| formula | symmetry | system | functional | result |
|---|---|---|---|---|
| Ag2 F6 Li2 Zn1 | No. 12 | - | DFT-r2SCAN | average atomic basin volume of lithium from Bader analysis 2.9 Å³; average atomic basin volume of silver from Bader analysis 18.4 Å³; average atomic basin volume of zinc from Bader analysis 8.3 Å³; average atomic basin volume of fluorine from Bader analysis 13.2 Å³ |
| CoNbO4 | C2/m | - | DFT-r2SCAN | heat of formation -2.20 eV/atom |
| BaCO3 | R3m | electrons | r2SCAN+SOC | maximum PF/τ at 300 K 6.9 ×10¹⁰ W/(m K² s); maximum PF/τ at 600 K 16 ×10¹⁰ W/(m K² s); maximum PF/τ at 900 K 28 ×10¹⁰ W/(m K² s) |
| LuNiGa2S5 | P3m1 | double counting: fixed, bands: pbesol, kelvin: 600 | PBEsol+DMFT at 600 K with a fixed double counting | magnetic-ion share of the DMFT DOS at the gap edge where that share is smaller (0 if gapless or if a wide band sets the gap) 0.00 % |
| titanium orthosilicate (TiSiO4) | No. 65 | - | DFT (LDA) | heat of formation -3.26 eV/atom |
| IrGaGe | F-43m | - | HISS | bulk modulus B0 163 GPa |
| Pd1 Sr2 Zn3 | No. 25 | - | DFT-r2SCAN | abs. cross section per particle volume (small sphere in water, 400–700 nm) 30 μm²/μm³; abs. cross section per particle volume (small sphere in water, 700–1350 nm) 8.6 μm²/μm³ |
| SrPdAg | Cmcm | - | DFT-r2SCAN | principal EFG component Vzz at the Sr site -5.57 ×10²¹ V/m²; EFG asymmetry (Sr) 0.23; size of the Sr NMR quadrupolar coupling CQ 41.1 MHz; highest NQR transition frequency for Sr 6.81 MHz; principal EFG component Vzz at the Pd site 8.30 ×10²¹ V/m²; EFG asymmetry (Pd) 0.81 |